Computed values

the Bethe-Salpeter equation for an X-ray absorption spectrum (on r²SCAN's bands) run on tetragonal SrSeO4 (strontium selenate) [I41/a, tetragonal] finished: O K-edge XANES first-peak cross section (BSE) = 3.06 Mb